r2SCAN predicts that Ba4HfIr3O12 in R-3m, rhombohedral has a net spin moment of 0.04 Bohr magnetons per atom.

r2SCAN gives SrCaZn4 in Imm2, orthorhombic an electronic density of states at the Fermi level N(EF) of 0.50 per eV per atom.

r2SCAN gives PtCu2Zn in Pmmn a dNN(Cu–Cu) of 2.59 Å and a NN Pt–Zn separation of 2.61 Å.

r2SCAN predicts that Ti2CuSn in P4/mmm, tetragonal has a Ti 3d partial density of states at the Fermi level per eV per Ti atom of 0.44, a Cu 3d partial density of states at the Fermi level per eV per Cu atom of 0.073, a Sn 5s partial density of states at the Fermi level per eV per Sn atom of 0.004 and a Sn 5p partial density of states at the Fermi level per eV per Sn atom of 0.079.

r²SCAN+rVV10 predicts that Ca6As2PN in P2_1/c, monoclinic has a number of 2p electrons per nitrogen atom in filled states of 4.9 and a centroid of the occupied N 2p PDOS (E_VBM = 0) of -1.36 eV.

r2SCAN gives TlTa(PO4)2 in P-3m1 a valence-band hole effective mass within the ab plane of 7.7 m_e and a hole effective mass along the c axis of 2.7 m_e.

LDA predicts that cuprous chromite in Cmcm, orthorhombic has a net spin moment of 0.00 Bohr magnetons per atom.

PET-OMAD-S (machine-learned potential) gives GaAl3N4 in Cm a compression modulus of 191 GPa.